With r2SCAN+rVV10, we obtain for LaBaLiCl6 (#163) a unit cell volume (Z = 2) of 544.5 Å³.
Calculations on FeZnYO6 (#149) with r2SCAN meta-GGA yield a unit cell volume of 103.9 Å³ and a number of atoms in the cell of 9.
Calculations on Ga2V6C (#139) with r2SCAN meta-GGA yield a unit cell volume of 229.7 Å³ and a number of formula units Z of 2.
Calculations on BaPtIn (P-6m2) with PET-MAD-S 1.6 (machine-learned potential) yield a unit cell volume (3 atoms) of 89.73 Å³.
With r2SCAN meta-GGA, we obtain for Ca3Si5 (#189) a unit cell volume of 178.6 Å³ and a number of formula units Z of 1.
Calculations on Ta4TiSSe9 (R3m) with r2SCAN+rVV10 yield a cell volume V (hexagonal axes) of 988.4 Å³ and a number of atoms in the cell of 45.
With TPSSh, we obtain for SrNbNO2 (I4cm) a unit-cell volume of 267.3 Å³ and a number of atoms in the cell of 20.
Calculations on KSbS3 (#38) with r2SCAN+rVV10 yield a cell volume (10 atoms) of 295.4 Å³ and a volume per atom of 29.54 Å³.
With r2SCAN meta-GGA, we obtain for Zn2Ba2As2O (#12) a unit-cell volume (14 atoms) of 318.9 Å³.
With PET-OMat-S (machine-learned potential), we obtain for NiMnC2O6 (#148) a cell volume (hexagonal axes, Z = 3) of 301.0 Å³.
With r2SCAN meta-GGA, we obtain for GaAg2BS4 (#82) a unit cell volume of 300.5 Å³ and a number of atoms in the cell of 16.
With r2SCAN+rVV10, we obtain for MgK2GeCl6 (#225) a unit-cell volume (Z = 4) of 1042 Å³.
Calculations on HCl3O (#14) with r2SCAN+D4 yield a volume of the conventional unit cell (Z = 4) of 446.2 Å³.
With DFT (PBEsol), we obtain for GaNiMg2 (#225) a unit-cell volume (16 atoms) of 249.6 Å³ and a volume per atom of 15.60 Å³.
With r2SCAN meta-GGA, we obtain for BaTiO3 (Pm-3m) a unit-cell volume of 63.89 Å³ and a number of formula units Z of 1.
With PET-OMat-S (machine-learned potential), we obtain for MgAgSc2 (#63) a cell volume (Z = 4) of 343.7 Å³ and a volume per atom of 21.48 Å³.
With HSE06 hybrid DFT, we obtain for In6TaVO8 (Pmm2) a unit cell volume (16 atoms) of 318.3 Å³.
Calculations on NbTaY2O8 (#3) with PET-OMAD-S (machine-learned potential) yield a volume of the unit cell of 144.8 Å³ and a number of formula units Z of 1.
Calculations on Al3P2As (#156) with MS2 yield a volume of the conventional unit cell (6 atoms) of 127.8 Å³.
Calculations on Re2WMoTe8 (Pm) with r2SCAN+rVV10 yield a cell volume (12 atoms) of 312.4 Å³.
Calculations on TaHf5Tl2Sb3S18 (#150) with r2SCAN meta-GGA yield a unit-cell volume (29 atoms) of 869.4 Å³.
Calculations on Pt2Mo3Nb3 (#155) with DFT (PBEsol) yield a unit-cell volume (hexagonal axes, Z = 3) of 385.1 Å³.
Calculations on TiAg (#187) with optB88-vdW yield a unit cell volume of 103.8 Å³, a number of atoms in the cell of 6 and a volume per atom of 17.30 Å³.
With DFT (PBEsol), we obtain for GaCuSr (#129) a cell volume of 136.3 Å³, a number of formula units Z of 2 and a volume per atom of 22.72 Å³.
Calculations on Ru5Cr3As4 (#6) with DFT (PBE) yield a unit-cell volume (12 atoms) of 175.2 Å³ and a volume per atom of 14.60 Å³.
With DFT-LDA, we obtain for PbHg2Sn3S6 (#162) a cell volume V of 270.2 Å³ and a number of formula units Z of 1.
With r2SCAN+rVV10, we obtain for SnNbSr2O6 (#87) a unit cell volume of 266.3 Å³, a number of atoms in the cell of 20 and a volume per atom of 13.31 Å³.
Calculations on GeBiSbS4 (I-4m2) with vdW-DF-cx yield a volume of the unit cell (14 atoms) of 336.4 Å³ and a volume per atom of 24.03 Å³.
Calculations on BAsO4 (#13) with r2SCAN meta-GGA yield a unit cell volume (Z = 6) of 378.0 Å³.
With DFT-LDA, we obtain for Fe4IrPdSi2 (P-4m2) (remark: doubtful: it relaxed to a cell whose proportions differ from the given one's by over 8%) a unit cell volume (Z = 1) of 93.05 Å³ and a volume per atom of 11.63 Å³.
With SevenNet-0 (machine-learned potential), we obtain for InNO4 (#154) a unit cell volume of 199.9 Å³ and a number of atoms in the cell of 18.
Calculations on NaLaTe2 (R-3m) with DFT (PBEsol) yield a volume of the conventional unit cell (hexagonal axes, 12 atoms) of 402.2 Å³ and a volume per atom of 33.52 Å³.